Simulation summary

Pb2EuAtF5 in P4/nmm | r2SCAN | average Bader volume per Pb atom 22.8 Å³ | average Bader volume per Eu atom 18.5 Å³ | average Bader volume per At atom 47.8 Å³ | average Bader volume per F atom 13.2 Å³
B6P in R-3m, holes in the valence band | HSE06+SOC | Seebeck coefficient (1e+18 cm⁻³ doping, 300 K) 432 uV/K | Seebeck coefficient (1e+19 cm⁻³ doping, 300 K) 239 uV/K | Seebeck coefficient (1e+20 cm⁻³ doping, 300 K) 95 uV/K | Seebeck coefficient (1e+21 cm⁻³ doping, 300 K) 79 uV/K
Cd2Mn5Te7 in R3m | MACE-MPA-0 (machine-learned potential) (remark: not the ground state; without LO-TO splitting) | highest phonon wavenumber at q = 0 (without LO–TO splitting) 175 1/cm
Nb4InSnC2 in P-6m2 | r2SCAN | carbon electric field gradient (Vzz) 0.09 ×10²¹ V/m² | quadrupole asymmetry parameter for carbon 0.00
Pb2Bi2SnTe2Se2S2 in R-3m, (0001) surface | r2SCAN+rVV10 | E_surf 0.15 J m-2
Sc12Cu6Sn in Im-3 | r2SCAN | L* (CIELAB colour) 81 | CIELAB red-green coordinate a* -4 | colour coordinate b* 10 | CIELAB chroma C* 11
TlHBr in Immm | HSE06 (remark: doubtful: it includes the strain energy of another functional's geometry) | formation energy -0.62 eV/atom
Cs2NaHoI6 in I4/m | r2SCAN+rVV10 | electron DOS mass mde 4.8 mₑ | effective density of states in the conduction band at 300 K 2.6e+20 cm^-3 | energy offset of the second conduction band from the first 0.00 eV | valence-band hole effective mass 1.7 mₑ | valence-band density-of-states effective mass 5.7 mₑ | effective valence band density of states (300 K) 3.4e+20 cm^-3
marcasite-type OsTe2, Te-site vacancy, in the growth that favours it most | r2SCAN with HSE06 band edges (remark: further charges may be stable) | defect formation energy at the valence band maximum (q = 0) 4.66 eV | defect formation energy at the valence band maximum (q = -1) 4.68 eV | defect formation energy at the valence band maximum (q = -2) 5.64 eV
In2Ga3AlP6 in Pmm2 | optB88-vdW (remark: doubtful: it includes the strain energy of another functional's geometry) | formation energy -0.38 eV/atom
SrMn2F6 in P-31m, (10-11) surface | r2SCAN+U | E_vac − E_VBM 5.71 eV
Hf2AuZn in P4/mmm | r2SCAN | Im ε_inter at ħω = 3 eV 10 | Im ε_inter at ħω = 5 eV 8.8